r2SCAN meta-GGA gives HgHo in Pm-3m an interband ε2 (3 eV) of 13 and an interband ε2 (5 eV) of 5.3.

r2SCAN meta-GGA gives PtPd₂Te₂ in Ibam a field gradient Vzz (Pd) of -1.97 ×10²¹ V/m², a field gradient's asymmetry (Pd) of 0.50, a quadrupole coupling size (Pd) of 31.4 MHz, a highest NQR line (Pd) of 9.02 MHz and a field gradient Vzz (Te) of -14.7 ×10²¹ V/m².

r2SCAN meta-GGA gives NaMnFeS3 in P21/m a magnetic moment of 0.00 μB per atom.

r2SCAN meta-GGA gives Sn₂In₃Ag₄ in C2/m a field gradient Vzz (Sn) of -7.01 ×10²¹ V/m² and a field gradient's asymmetry (Sn) of 0.33.

r²SCAN+rVV10 predicts that BeHg₄Se₅ in I-4 has a bulk modulus of 58 GPa.

HSE06 hybrid DFT gives the (100) facet of TiGeO₄ in I-4m2 (top layer TiGeO₄, then TiGeO₄, from the bulk band edges) a surface ionization energy of 8.20 eV.

r²SCAN+U gives modified pyrochlore CrNiRbF₆ in Imma a formation energy of -2.85 eV per atom.

r²SCAN+U gives CoBiAgF₆ in P-31c a mean spins with what they induce (Co) of 3 μB.

r2SCAN meta-GGA gives AlGa₂Cu₅ in I4/mmm an interband ε2 (3 eV) of 12 and an interband ε2 (5 eV) of 9.0.

r2SCAN meta-GGA predicts that the (110) facet of Sc₅SbTe₄ in I4/m has a work function of 3.20 eV.

r2SCAN meta-GGA predicts that Sn₃Pd₅Ba in Cmcm has a theoretical band gap with spin-orbit coupling of 0.00 eV.

r2SCAN meta-GGA predicts that NpBPO in Pmc2₁ has a largest spin moment within a sphere of 3.38 μB and a best other order less best altermagnet of -63 meV per magnetic atom.

r²SCAN+rVV10 gives WNb₂Se₆ in C2/m an absorption of a small sphere in water (400 to 700 nm) of 12 μm²/μm³ and an absorption of a small sphere in water (700 to 1350 nm) of 5.3 μm²/μm³.

band alignment (HSE06, as a correction to r²SCAN+rVV10) predicts that the (0001) facet of Ta₂Zn₄O₉ in P-3c1 (against: CdTe) has a barrier for electrons from CdTe by HSE06 at the most stable face of 1.90 eV, a barrier for holes from CdTe by HSE06 at the most stable face of 1.28 eV and a limiting barrier from CdTe by HSE06 of 1.28 eV.

r²SCAN+rVV10 predicts that Au3SnBi2 in Cmcm has a resistivity times mean free path along worst axis of 14.9 ×10⁻¹⁶ Ω m².

r2SCAN meta-GGA predicts that Hf3Ti2NbN6 in C2/m has a density of 10.35 g/cm³, an energy above competing phases of 56 meV/atom, a cohesive energy of 7.07 eV/atom and a states at Fermi level of 0.38 per eV per atom.